Crystal	Symmetry	Theory	Result
H2Sr3Tl2	I4/mmm	r2SCAN+rVV10	volume of the unit cell (Z = 2) 360.9 Å³
YOs2Si2	I4/mmm	r2SCAN	volume of the unit cell 166.8 Å³; number of formula units Z 2
MoTi5	P-3m1	HSE06	volume of the unit cell 99.23 Å³; number of atoms in the cell 6
Ge3LaPd2RhY2	Amm2	PBEsol	volume of the unit cell (Z = 2) 347.7 Å³
Co2RuW	Cmcm	r2SCAN	volume of the unit cell (Z = 4) 199.0 Å³
Cu2F6Li	C2	r2SCAN	volume of the unit cell 181.8 Å³; number of atoms in the cell 18
PbGe3	P-4m2	PBE	volume of the unit cell 113.9 Å³; number of formula units Z 1; volume per atom 28.48 Å³
As4CdZn	F222	r2SCAN	volume of the unit cell 560.9 Å³; number of formula units Z 4; volume per atom 23.37 Å³